Task: estimate the EAM (force field) result for PdTa3 [No. 65] (remark: doubtful: it relaxed to a cell whose proportions differ from the given one's by over 8%).
Answer: volume of the unit cell 141.1 Å³ and number of atoms in the cell 8

Q: What does r2SCAN give for Sc3Ge [No. 57]?
A: The unit cell volume is 705.9 Å³, the number of formula units Z is 8 and the volume per atom is 22.06 Å³.

Q: What does r2SCAN give for Mn2Fe2Se5 [C2]?
A: The conventional cell volume is 441.5 Å³ and the number of atoms in the cell is 18.

Task: estimate the PBE result for In2Ni3S2 shandite.
Answer: volume of the unit cell (hexagonal axes) 348.7 Å³ and number of atoms in the cell 21

Q: What does r2SCAN+rVV10 give for W4Ti3Zr3Se6S14 [No. 143]?
A: The volume of the unit cell is 641.4 Å³ and the number of atoms in the cell is 30.

Q: What does r2SCAN+rVV10 give for Cd14GeTe16 [No. 1]?
A: The unit-cell volume is 1066 Å³ and the number of atoms in the cell is 31.

Task: estimate the r2SCAN+rVV10 result for Rh3TbB2 [No. 191].
Answer: cell volume V (Z = 1) 77.88 Å³

Task: estimate the r2SCAN+rVV10 result for Nb3S2 [No. 139].
Answer: cell volume V (10 atoms) 172.3 Å³

Task: estimate the r2SCAN+rVV10 result for PdScSb [No. 129].
Answer: volume of the conventional unit cell 119.8 Å³, number of formula units Z 2 and volume per atom 19.97 Å³

Task: estimate the r2SCAN result for Al3Ni2Gd [No. 191].
Answer: unit cell volume (Z = 1) 95.10 Å³

Task: estimate the optB86b-vdW result for Ir [No. 166].
Answer: unit cell volume (hexagonal axes, 9 atoms) 129.8 Å³

Task: estimate the r2SCAN+U result for Mn2YCaO6 [No. 11].
Answer: unit cell volume 216.4 Å³, number of atoms in the cell 20 and volume per atom 10.82 Å³

Task: estimate the r2SCAN result for SnZnRu [No. 139].
Answer: cell volume 199.9 Å³, number of atoms in the cell 12 and volume per atom 16.66 Å³

Q: What does SevenNet-l3i5 (machine-learned potential) give for Ba2KRbSb2 [No. 187]?
A: The unit-cell volume is 487.8 Å³ and the number of formula units Z is 2.

Q: What does LDA give for AlSrGeH [No. 156]?
A: The unit cell volume is 73.00 Å³ and the number of atoms in the cell is 4.

Task: estimate the r2SCAN result for InZn2Ca [No. 194].
Answer: conventional cell volume 172.3 Å³ and number of atoms in the cell 8

Q: What does r2SCAN give for Ir2SrSiAs [No. 107]?
A: The unit cell volume is 185.0 Å³, the number of formula units Z is 2 and the volume per atom is 18.50 Å³.

Task: estimate the r2SCAN result for Sc8OSe4S3 [No. 166].
Answer: volume of the conventional unit cell (hexagonal axes) 871.7 Å³ and number of atoms in the cell 48

Task: estimate the r2SCAN+rVV10 result for Bi2Ta5Te2 [No. 123].
Answer: unit cell volume 215.8 Å³ and number of formula units Z 1

Task: estimate the PBE result for Fe9Si [No. 65].
Answer: volume of the unit cell 225.2 Å³, number of formula units Z 2 and volume per atom 11.26 Å³

Task: estimate the r2SCAN result for MnClF [No. 31].
Answer: unit-cell volume (Z = 2) 100.3 Å³

Q: What does B3LYP give for CdNaTlO2 [No. 12]?
A: The cell volume (Z = 4) is 387.8 Å³.

Task: estimate the r2SCAN result for MnNi2AgN [P4/mmm].
Answer: volume of the conventional unit cell (5 atoms) 57.70 Å³

Q: What does r2SCAN give for TaSrP2O8 [No. 12]?
A: The cell volume V (24 atoms) is 326.2 Å³ and the volume per atom is 13.59 Å³.

Task: estimate the r2SCAN result for RbCsTe [No. 129].
Answer: unit-cell volume 336.1 Å³, number of formula units Z 2 and volume per atom 56.02 Å³

Task: estimate the vdW-DF2 result for AlPrO3 [No. 167].
Answer: unit-cell volume (hexagonal axes, 30 atoms) 345.0 Å³ and volume per atom 11.50 Å³

Task: estimate the PBE+D4 result for BAlN2 [No. 156].
Answer: unit-cell volume (Z = 1) 33.00 Å³

Q: What does PBEsol give for Ta2TiWO8 [No. 8]?
A: The cell volume is 302.4 Å³ and the number of formula units Z is 2.

Task: estimate the PBE+D3(BJ) result for ordered Mo2Se0.75Te0.25 [No. 156].
Answer: cell volume (12 atoms) 201.1 Å³ and volume per atom 16.76 Å³

Task: estimate the TPSS result for hexagonal InN.
Answer: volume of the unit cell 63.98 Å³ and number of atoms in the cell 4

Q: What does rVV10 give for NH4Cl [P-43m]?
A: The unit-cell volume (Z = 1) is 55.80 Å³.

Q: What does r2SCAN+rVV10 give for VOI [No. 59]?
A: The unit cell volume (Z = 2) is 123.0 Å³.